Calculated properties

HfIn3N4 (hafnium indium nitride) (Pm-3m, no. 221), (110) biaxial strain, ε = +1.6%; PBEsol; lowest zone-center optical phonon frequency (negative if imaginary): 47.78 cm-1
HgZn2Se3 (mercury zinc selenide) (Imm2, no. 44); r2SCAN; lowest zone-center optical phonon frequency (negative if imaginary): 32.22 cm-1; mean phonon thermal conductivity κph at a temperature of 300 K: 2.622 W m⁻¹ K⁻¹; mean phonon thermal conductivity κph at 300 K, excluding phonon-isotope scattering: 2.649 W m⁻¹ K⁻¹